[r2SCAN+rVV10] (010)-oriented As2K2Pd surface (Cmcm), K-terminated, with 2 As beneath, from the bulk band edges: conduction band minimum below the vacuum level = 1.11 eV
[r2SCAN] Hg2Na3 (P42/mnm): density of states at the Fermi level = 0.35 per eV per atom
[r2SCAN] Ba2BiO6V (Cmc21): vibrational Helmholtz energy A_vib at 50 K = 55 meV atom⁻¹, vibrational Helmholtz energy A_vib at 100 K = 51 meV atom⁻¹, vibrational Helmholtz energy A_vib at 200 K = 35 meV atom⁻¹, vibrational Helmholtz energy A_vib at 298 K = 11 meV atom⁻¹, vibrational Helmholtz energy A_vib at 600 K = -102 meV atom⁻¹, vibrational Helmholtz energy A_vib at 1000 K = -308 meV atom⁻¹
[r2SCAN] BaCuO3Sr (C2/m), temperature: 300 K: lattice thermal conductivity (k_L) = 5.5 W/(m·K), k_L (no isotope scattering) = 5.5 W/(m·K), lattice thermal conductivity including grain-boundary scattering (100 nm grains) = 3.5 W/(m·K), lattice contribution to the thermal diffusivity = 2.4 mm²/s, constant-volume heat capacity = 2.31 MJ/(m³ K), heat-capacity-weighted anharmonic phonon linewidth as a percentage of frequency = 2.7